Simulation summary

According to r²SCAN+rVV10, C11H13FO4 [C2] has a heat of formation of -0.4 eV per atom.

At the r²SCAN+rVV10 level, NiSbTe [P3m1] shows a heat of formation of -0.2 eV per atom.

At the HSE06 level, Ba₄PtP [P2/m] shows a heat of formation of -0.8 eV per atom.

At the r²SCAN+rVV10 level, uranium dibismuthide [P4/nmm] shows a heat of formation of -0.3 eV per atom. Measurements on UBi2 (P4/nmm) find a formation enthalpy of -102.5 kJ/mol (298 K).

According to r²SCAN+rVV10, Nb₂SeO₆ [P-1] has a heat of formation of -2.4 eV per atom.

At the LDA level, scandium tantalate [C2/m] (remark: doubtful: it includes the strain energy of another functional's geometry) shows a heat of formation of -3.5 eV per atom.

According to r2SCAN, ScTiPd₄Al₂ [P4/mmm] has a heat of formation of -0.9 eV per atom.

According to r2SCAN, ordered KCl₀.₂I₀.₈ [Immm] has a heat of formation of -1.9 eV per atom.

At the BEEF-vdW level, Hg₄SeS₂Te [Pm] shows a heat of formation of 0.0 eV per atom.

At the PBEsol level, Ti₅P₃ [P6₃/mcm] shows a heat of formation of -1.2 eV per atom.

According to AM05, ScTi₃Ag₄ [I4mm] (remark: doubtful: it includes the strain energy of another functional's geometry) has a heat of formation of -0.1 eV per atom.

At the r²SCAN+rVV10 level, PaSeSBr [P3m1] shows a heat of formation of -1.5 eV per atom.